Calculated properties

At the r2SCAN+rVV10 shifted to the HSE06 gap level, orthorhombic S4 Sn1 Sr3 [#47] shows a refractive index at long wavelengths of 2.55, an electronic permittivity of 6.51, a refractive index at 589 nm of 3.29, a birefringence at long wavelengths of 0.388, a birefringence at 589 nm of 1.756 and an onset of direct absorption at 1 per μm of 2.20 eV.
At the DFT (LDA) level, orthorhombic Co1 Cu1 F4 [#71] shows a density of states within about 0.4 eV of the Fermi level of 0.989 states/eV per atom, a spin polarisation near the Fermi level of -9.87 % and a largest spin moment on one atom of 2.675 μB.